First-principles data

Crystal & Symmetry & Case & Method & Remark & Result \\
\hline
Ni$_{3}$Ru$_{2}$Ir$_{4}$ & #12 & - & r2SCAN meta-GGA & - & reflectance at a wavelength of 450 nm 74 %; reflectance at a wavelength of 550 nm 76 %; reflectance at a wavelength of 633 nm 77 %; reflectance at a wavelength of 650 nm 77 % \\
Hf$_{2}$IrN$_{2}$ & #139 & - & r2SCAN meta-GGA & - & mean Bader atomic volume of hafnium 10.7 Å³; mean Bader atomic volume of iridium 19.0 Å³; mean Bader atomic volume of nitrogen 10.6 Å³ \\
U$_{3}$Co$_{3}$Sb$_{4}$ & #220 & - & HSE06 hybrid DFT & - & calculated band gap in one spin channel 1.07 eV \\
Cd$_{5}$ZnS$_{2}$Se$_{4}$ & #8 & neutral native S interstitial (S$_{i}$), periodic cell with 36 atoms & r2SCANh & - & calculated maximum gap around the Fermi energy 1.676 eV; calculated energy of the lowest unoccupied state relative to the highest occupied state 1.676 eV \\
Rb2AgHg & P21/m & - & r2SCAN meta-GGA & - & wavelength at the reflectance minimum 530 nm; reflectivity at the dip wavelength 35 % \\
a-(Ta$_{0.55}$Nb$_{0.45}$)$_{2}$O$_{5}$ & - & - & r2SCAN+rVV10 & a learned potential made the glass; the cells have voids; this method failed its lab check; its conductivities tend to be low & Allen–Feldman thermal conductivity κ$_{AF}$ at 300 K 0.645 W/(m·K); thermal diffusivity α at 300 K 0.317 mm²/s \\
As$_{2}$S$_{3}$ (arsenic trisulfide) & #62 & - & r2SCAN+rVV10 & - & elastic tensor component C$_{44}$ 27.2 GPa; elastic tensor component C$_{55}$ 13.9 GPa; elastic tensor component C$_{66}$ 3.8 GPa \\
V$_{2}$B$_{3}$ & #63 & at a temperature of 300 K & r2SCAN meta-GGA & - & median mean free path (MFP) of heat-conducting phonons 360 nm; κ-weighted median phonon speed 6.2 km/s; median lifetime of heat-carrying phonons 59 ps \\
Sr$_{2}$MnGe$_{3}$(PO$_{4}$)$_{6}$ & #2 & compare: mixture & GGA-PBEsol & - & PBEsol equilibrium volume 12.12 Å3/atom; PBEsol formation enthalpy ΔH$_{f}$ at 0 K -2.254 eV atom⁻¹; maximum local magnetic moment (PBEsol) 4.11 μ_B \\
PtGeSi & #44 & - & vdW-DF-cx & - & min. optical phonon freq. at Γ (imag. as negative) -43.40 cm^-1 \\
Hf$_{8}$Sb$_{2}$As & #12 & - & r2SCAN meta-GGA & - & Hf 5d contribution to N(E$_{F}$) in states per eV per Hf atom 0.74; Sb 5s contribution to N(E$_{F}$) in states per eV per Sb atom 0.017; Sb 5p contribution to N(E$_{F}$) in states per eV per Sb atom 0.11; As 4s contribution to N(E$_{F}$) in states per eV per As atom 0.005; As 4p contribution to N(E$_{F}$) in states per eV per As atom 0.18 \\
Ti$_{4}$Ta$_{2}$C$_{5}$ & #12 & - & r2SCAN meta-GGA & - & shear modulus of elasticity 171 GPa; elastic modulus (E) 411 GPa \\
Cr$_{5}$B$_{2}$ & #65 & - & r2SCAN meta-GGA & - & site magnetic moment (max.) 2.40 μ_B; saturation magnetic polarisation J$_{s}$ 0.00 T; Fermi-level spin polarization magnitude 6 % \\
Cs$_{3}$Ce$_{2}$AcSe$_{6}$ & #12 & - & r2SCAN+rVV10 shifted to the HSE06 gap & - & RI (λ = 589 nm, ⊥ ab plane) 2.05; index of refraction along a at a wavelength of 589 nm 2.12; refractive index for 589 nm light polarised parallel to the b-axis 2.12 \\
Rb2In3 & I4/mmm & - & r2SCAN meta-GGA & - & mean vibrational wavenumber of the Rb sublattice 56 cm^-1; mean vibrational wavenumber of the In sublattice 86 cm^-1 \\
ordered In$_{0.75}$Ga$_{0.25}$As$_{0.75}$Sb$_{0.25}$ & #123 & - & r2SCAN+rVV10 & - & volume 23 Å3/atom \\
Cu(111) on LaScO3(010) (orthorhombic perovskite structure) & - & - & r2SCAN+rVV10 & - & interfacial separation 1.78 Å \\
triclinic strontium pyrovanadate & - & - & r2SCAN meta-GGA & - & elastic tensor component C$_{11}$ 109 GPa; elastic tensor component C$_{12}$ 20.7 GPa; elastic tensor component C$_{13}$ 37.8 GPa; elastic tensor component C$_{22}$ 104 GPa; elastic tensor component C$_{23}$ 40.5 GPa; elastic tensor component C$_{33}$ 127 GPa \\
Ca2CoAgN & P4/mmm & - & r2SCAN meta-GGA & metallic, and in good metals electrons carry most of the heat & bulk-to-shear modulus ratio 1.77; P-wave velocity V$_{P}$ 5.26 km/s; transverse elastic wave velocity v$_{t}$ 2.98 km/s; average acoustic velocity 3.32 km/s; Debye temperature θ$_{D}$ 376 K; amorphous limit of the lattice thermal conductivity 0.90 W/(m·K) \\
MnNi$_{5}$ & #187 & - & r2SCAN meta-GGA & - & min. optical phonon freq. at Γ (imag. as negative) 62.79 cm^-1 \\
ordered Mg$_{2.5}$Zn$_{0.5}$In & #139 & - & r2SCAN meta-GGA & - & bulk elastic modulus 46 GPa \\
Y4Bi2AsS & P2/m & - & r2SCAN+rVV10 & - & reflectance at a wavelength of 450 nm 38 %; reflectance at a wavelength of 550 nm 34 %; reflectance at a wavelength of 633 nm 33 %; reflectance at a wavelength of 650 nm 33 % \\
Au$_{3}$Zn$_{5}$ & #65 & - & r2SCAN meta-GGA & - & average partial charge on gold by Bader partitioning -0.74 e; average partial charge on zinc by Bader partitioning 0.44 e \\
ZrCoH$_{2}$ & #63 & - & r2SCAN meta-GGA & - & total magnetic moment per atom 0.0 μB per atom \\
cubic HfB$_{12}$(110)/fcc Al(111) interface, fit 2 & - & - & r2SCAN+rVV10 & - & ideal work of separation 2.54 J m⁻²; shortest film–substrate distance 2.17 Å; work function difference (HfB$_{12}$ minus Al) 0.366 eV \\
MnGeF4 & C2/c & - & r2SCAN+U & - & formation energy from the elements -2.5 eV atom⁻¹ \\
MgGa$_{2}$SiAs$_{4}$ & #121 & As vacancy (VAs) & HSE06 hybrid DFT & further charges may be stable & ε(3+/1+) − E$_{v}$ 0.02 eV; E$_{c}$ − ε(3+/1+) 1.53 eV; ε(1+/1−) − E$_{v}$ 1.01 eV; E$_{c}$ − ε(1+/1−) 0.54 eV \\
Ba$_{2}$MgAu & #123 & - & HSE06 hybrid DFT & - & min. optical phonon freq. at Γ (imag. as negative) 47.72 cm^-1 \\
Ca2RuAl3 & R-3m & - & r2SCAN meta-GGA & - & CIELAB lightness L* 80; CIE 1976 a* coordinate -1; b* value 1; CIELAB chroma 1 \\
BaWO$_{4}$ (barium tungstate) & #11 & - & r2SCAN meta-GGA & - & zz component of the Ba electric-field-gradient tensor in its principal axis system 11.4 ×10²¹ V/m²; EFG asymmetry (Ba) 0.67; abs(C$_{Q}$) for Ba 65.0 MHz; position of the highest-frequency peak in the barium NQR spectrum 34.8 MHz; zz component of the W electric-field-gradient tensor in its principal axis system 51.3 ×10²¹ V/m²; EFG asymmetry (W) 0.18 \\
Sc6TeO12 & R-3 & at 300 K & r2SCAN meta-GGA & - & frequency below which phonons contribute 50% of κ$_{L}$ 77 cm^-1; frequency below which phonons contribute 90% of κ$_{L}$ 238 cm^-1 \\
CaMg(AsO$_{4}$)F & #15 & (11$\bar{1}$) slab, Ca-terminated, with O beneath and, on the other side, F-terminated, with Mg beneath & r2SCAN meta-GGA & - & γ$_{avg}$ 0.92 J m⁻²; filled surface-state level above E$_{v}$ 0.22 eV; mean tensile surface stress averaged over in-plane directions -0.4 N/m \\